formula	space group	functional	result
CaPd<sub>2</sub>Si<sub>2</sub>	P4/nmm, No. 129	r²SCAN	absorptive part of the interband relative permittivity at 0.5 eV 49; absorptive part of the interband relative permittivity at 0.75 eV 61; absorptive part of the interband relative permittivity at 1 eV 36; absorptive part of the interband relative permittivity at 1.25 eV 27; absorptive part of the interband relative permittivity at 1.5 eV 18; absorptive part of the interband relative permittivity at 2 eV 11
Sc<sub>6</sub>Ni<sub>5</sub>Pd	Cmmm, No. 65	r²SCAN	absorptive part of the interband relative permittivity at 0.5 eV 9.9; absorptive part of the interband relative permittivity at 0.75 eV 16; absorptive part of the interband relative permittivity at 1 eV 14; absorptive part of the interband relative permittivity at 1.25 eV 7.8; absorptive part of the interband relative permittivity at 1.5 eV 6.7; absorptive part of the interband relative permittivity at 2 eV 6.5
Ba<sub>3</sub>Mg<sub>3</sub>Sn<sub>8</sub>	Immm, No. 71	r²SCAN	absorptive part of the interband relative permittivity at 3 eV 15; absorptive part of the interband relative permittivity at 5 eV 5.4
PdCu<sub>4</sub>Ag	F-43m, No. 216	r²SCAN	absorptive part of the interband relative permittivity at 3 eV 9.7; absorptive part of the interband relative permittivity at 5 eV 3.4
BaY<sub>2</sub>Zn<sub>6</sub>	P6/mmm, No. 191	r²SCAN	absorptive part of the interband relative permittivity at 3 eV 8.6; absorptive part of the interband relative permittivity at 5 eV 6.0
Y3Pt5Cu2	P4/mbm	r²SCAN	absorptive part of the interband relative permittivity at 3 eV 10; absorptive part of the interband relative permittivity at 5 eV 7.8
BiPd2Se3	P-3m1	r²SCAN	absorptive part of the interband relative permittivity at 3 eV 13; absorptive part of the interband relative permittivity at 5 eV 3.6
BaMg<sub>3</sub>Pd<sub>2</sub>	Cmcm, No. 63	r²SCAN	absorptive part of the interband relative permittivity at 3 eV 6.7; absorptive part of the interband relative permittivity at 5 eV 3.3
Y<sub>2</sub>MgSnN	P4/mmm, No. 123	r²SCAN	absorptive part of the interband relative permittivity at 3 eV 11; absorptive part of the interband relative permittivity at 5 eV 7.0
La<sub>3</sub>IrGa<sub>3</sub>Sn<sub>2</sub>	P-62m, No. 189	r²SCAN	absorptive part of the interband relative permittivity at 0.5 eV 10; absorptive part of the interband relative permittivity at 0.75 eV 17; absorptive part of the interband relative permittivity at 1 eV 24; absorptive part of the interband relative permittivity at 1.25 eV 28; absorptive part of the interband relative permittivity at 1.5 eV 31; absorptive part of the interband relative permittivity at 2 eV 22
V<sub>4</sub>WCr<sub>3</sub>	Pmmm, No. 47	r²SCAN	absorptive part of the interband relative permittivity at 0.5 eV 63; absorptive part of the interband relative permittivity at 0.75 eV 35; absorptive part of the interband relative permittivity at 1 eV 28; absorptive part of the interband relative permittivity at 1.25 eV 17; absorptive part of the interband relative permittivity at 1.5 eV 18; absorptive part of the interband relative permittivity at 2 eV 26
YPt<sub>4</sub>Al	Cmmm, No. 65	r²SCAN	absorptive part of the interband relative permittivity at 3 eV 9.7; absorptive part of the interband relative permittivity at 5 eV 7.7
Pt<sub>5</sub>AgZn<sub>4</sub>	P4/mmm, No. 123	r²SCAN	absorptive part of the interband relative permittivity at 3 eV 10; absorptive part of the interband relative permittivity at 5 eV 5.7
SrMgAg	Pnma, No. 62	r²SCAN	absorptive part of the interband relative permittivity at 3 eV 3.1; absorptive part of the interband relative permittivity at 5 eV 2.1
Mg<sub>4</sub>In<sub>2</sub>Ga	Cmcm, No. 63	r²SCAN	absorptive part of the interband relative permittivity at 3 eV 9.2; absorptive part of the interband relative permittivity at 5 eV 1.5
Hf2PtP2	P63/mmc	r²SCAN	absorptive part of the interband relative permittivity at 3 eV 15; absorptive part of the interband relative permittivity at 5 eV 8.9